Formula; Functional; Calculated smallest vertical gap relative to the band gap Eg, both from DD-RSH-CAM [eV]
tetragonal β-Bi₂O₃; DD-RSH-CAM with spin-orbit coupling; 0.00